{"formula": "B2 ZnTm", "case": "(110) slab, outermost layer ZnTm, subsurface ZnTm", "xc": "DFT-r2SCAN", "tensile surface stress averaged over directions [N/m]": 1.2}
{"formula": "FeCo", "sg": "C2/m", "xc": "r2SCAN with spin–orbit coupling", "magnetic anisotropy constant [MJ/m³]": 0.082, "magnetic anisotropy energy [meV per magnetic atom]": 0.0058, "magnetic anisotropy field [T]": 0.086, "magnetic hardness parameter": 0.13, "bound on the energy product [kJ/m³]": 159, "spin magnetisation [T]": 2.40, "experiment": "Fe0.5Co0.5 (alloy): magnetic anisotropy constant = -0.0068 MJ/m³ (293 K, K1; composition in %); FeCo (phase not stated): saturation magnetisation = 2.4 T (298 K)"}
{"formula": "Zn5Hg3S7Se", "sg": "P3m1, No. 156", "xc": "DFT-PBEsol", "remark": "doubtful: the gap is so narrow that the bands may be inverted", "hole mass (harmonic mean over directions) [m_e]": 0.196}
{"formula": "Sc2N", "sg": "R-3m, No. 166", "xc": "DFT-r2SCAN", "volume [Å³ per atom]": 15.9}
{"formula": "NpSc2Cs2Te6", "sg": "C2/m, No. 12", "xc": "r2SCAN+rVV10", "volume [Å³ per atom]": 39.1}
{"formula": "Sn3AgMg4Ba2", "sg": "P-4m2, No. 115", "case": "119Sn Mössbauer spectrum", "xc": "DFT-r2SCAN", "mean isomer shift against CaSnO3 or SnO2 [mm/s]": 1.89}
{"formula": "SmKTe2", "sg": "R-3m, No. 166", "case": "electrons in the conduction band", "xc": "DFT-HSE06", "highest power factor over relaxation time (300 K) [×10¹⁰ W/(m K² s)]": 13, "highest power factor over relaxation time (600 K) [×10¹⁰ W/(m K² s)]": 36, "highest power factor over relaxation time (900 K) [×10¹⁰ W/(m K² s)]": 63}
{"formula": "B1 magnesium selenide", "case": "shear strain of +1.8% between the [110] and [001] directions", "xc": "SCAN+rVV10", "energy relative to the unstrained cell [meV/atom]": 1.018, "shear stress [GPa]": 0.892}
{"formula": "AlInRaSe4", "sg": "P4/nbm, No. 125", "xc": "r2SCAN+rVV10", "density [g/cm³]": 5.07, "energy above competing phases [meV/atom]": 11, "cohesive energy [eV/atom]": 4.04}
{"formula": "half-Heusler IrHfSb", "xc": "DFT-r2SCAN", "rms displacement along one axis at 0 K (Hf) [Å]": 0.028, "rms displacement along one axis at 0 K (Ir) [Å]": 0.027, "rms displacement along one axis at 0 K (Sb) [Å]": 0.031}
{"formula": "Fe6Pd12N", "sg": "R-3m", "xc": "DFT-r2SCAN", "mean Bader basin volume (Fe) [Å³]": 10.4, "mean Bader basin volume (Pd) [Å³]": 15.7, "mean Bader basin volume (N) [Å³]": 10.2}
{"formula": "Al4NSb3", "sg": "I-42m, No. 121", "xc": "MACE-MPA-0 (machine-learned potential)", "lowest optical phonon at the zone centre (negative if imaginary) [cm⁻¹]": 64.08}
{"formula": "HgS", "sg": "C2/c", "xc": "r2SCAN+rVV10", "net moment [μB per atom]": 0.00}
{"formula": "Ni2PtRuGe2", "sg": "P4mm, No. 99", "xc": "PET-OMat-S (machine-learned potential)", "lowest optical phonon at the zone centre (negative if imaginary) [cm⁻¹]": 84.19}
{"formula": "Al2InAs3", "sg": "Cc, No. 9", "case": "temperature: 300 K", "xc": "r2SCAN+rVV10", "median free path (heat carriers) [nm]": 360, "median speed (heat carriers) [km/s]": 2.6, "median lifetime (heat carriers) [ps]": 130}
{"formula": "Pd2Pt3Zn4", "sg": "P-3m1", "xc": "DFT-r2SCAN", "remark": "metallic, and in good metals electrons carry most of the heat", "bulk over shear modulus": 3.62, "longitudinal sound speed [km/s]": 4.27, "transverse sound speed [km/s]": 1.92, "mean sound speed [km/s]": 2.16, "Debye temperature [K]": 266, "minimum lattice thermal conductivity [W/(m K)]": 0.77}
{"formula": "IrAgSr2O6", "sg": "P-1, No. 2", "case": "(001) slab, outermost layer O, subsurface O and AgIrO, from the bulk band edges", "xc": "DFT-r2SCAN", "surface ionization energy [eV]": 6.11}
{"formula": "SnCu4P10", "sg": "R3m, No. 160", "xc": "DFT-r2SCAN", "mean linear thermal expansion at 300 K [ppm/K]": 9.6, "mean linear thermal expansion from 300 to 1000 K [ppm/K]": 10.6, "fully quasi harmonic thermal expansion at 300 K [ppm/K]": 10.0, "mean Gruneisen parameter at 300 K": 0.96, "thermal pressure at 300 K [MPa/K]": 1.9, "zero point swelling [% of volume]": 0.60}
{"formula": "V2O3F3", "sg": "P1", "case": "Nb substituting for V (site 1 of 4), 1 in 12", "xc": "DFT-r2SCAN", "net spin moment of the cell [μB]": 6, "largest spin moment on one atom [μB]": 0.775}
{"formula": "Re/GaAs(100) stack", "xc": "DFT-r2SCAN", "interface energy [J/m²]": 1.68}
{"formula": "La4N2Se3", "sg": "C2/c, No. 15", "case": "H interstitial (H_i), defect formation energy minimized over growth conditions", "xc": "r2SCAN+rVV10 with HSE06 band edges", "formation energy with Fermi level at valence band top (charge +1) [eV]": -0.98, "formation energy with Fermi level at valence band top (charge -1) [eV]": 2.54}
{"formula": "CaAg2SiSe4", "sg": "I222", "case": "interstitial H, in the growth that favours it most", "xc": "r2SCAN+rVV10 with HSE06 band edges", "formation energy with Fermi level in mid gap [eV]": 0.68}
{"formula": "CeNa2Sb2S6", "sg": "C2/m, No. 12", "xc": "r2SCAN+rVV10", "quadrupole coupling size (Sb) [MHz]": 53.5, "highest NQR line (Sb) [MHz]": 15.9}
{"formula": "Bi2Tl2Ca", "sg": "I4/mmm, No. 139", "xc": "r2SCAN-L", "density of states within about 0.2 eV of the Fermi level [states/eV per atom]": 0.507}
{"formula": "wurtzite SiGe", "sg": "P63mc", "case": "at 1 GPa", "xc": "DFT-HSE06", "volume [Å³ per atom]": 21.1}
{"formula": "ordered Hf0.5Zr1.5Rh", "sg": "P4mm, No. 99", "xc": "DFT-r2SCAN", "unscreened plasma energy of free electrons [eV]": 3.99, "least unscreened plasma energy over polarisations [eV]": 3.42, "lowest plasmon [eV]": 13.24, "sunlight absorbed by an opaque piece [%]": 40, "daylight through a 10 nm film [%]": 17, "width of hyperbolic range [eV]": 0.00}
{"formula": "MnBa2P2", "sg": "Ibam, No. 72", "xc": "r2SCAN+rVV10", "hole mass (along a) [m_e]": 1.4, "hole mass (along c) [m_e]": 1.4, "hole mass (along b) [m_e]": 2.8}
{"formula": "AgPt2Hf", "sg": "P4/mmm, No. 123", "xc": "PET-OMat-S (machine-learned potential)", "elastic constant C44 [GPa]": 65.82, "Poisson's ratio (Hill average)": 0.345}
{"formula": "LaGeSbO6", "sg": "P312", "xc": "DFT-HSE06", "volume [Å³ per atom]": 13.2}
{"formula": "CsYAuTe3", "sg": "Cmcm", "xc": "r2SCAN+rVV10", "permittivity at 633 nm (ε1)": 5.2, "permittivity at 633 nm (ε2)": 1.4}
{"formula": "SnRu5Sc4", "sg": "P4/mmm, No. 123", "xc": "DFT-r2SCAN", "elastic constant (C11) [GPa]": 289, "elastic constant (C12) [GPa]": 98.7, "elastic constant (C13) [GPa]": 96.0, "elastic constant (C33) [GPa]": 291, "elastic constant (C44) [GPa]": 55.8, "elastic constant (C66) [GPa]": 68.0}
{"formula": "Au2Cs2SeS", "sg": "Amm2, No. 38", "xc": "DFT-HSE06", "calculated least direct gap [eV]": 2.93, "calculated band gap with spin-orbit coupling [eV]": 2.54, "calculated least direct gap with spin-orbit coupling [eV]": 2.80}